Computed values

NaPrO2 (I41/amd) by DFT-r2SCAN (remark: 4f moments left out) → net moment per formula unit 0.00 μB
La3Ga3Si (Imm2) by DFT-r2SCAN → net moment per formula unit 1.1 μB